r2SCAN with HSE06's shift run on amorphous Ge31Si22Te30Se17 (at.%) (remark: a learned potential made the glass; this method failed a lab check: Tauc gap, between like materials) finished: computed E_g (Tauc) = 0.965 eV
r2SCAN with HSE06's shift run on amorphous In12Ge31Si13Se44 (at.%) (remark: a learned potential made the glass; this method failed a lab check: Tauc gap, between like materials) finished: computed E_g (Tauc) = 0.761 eV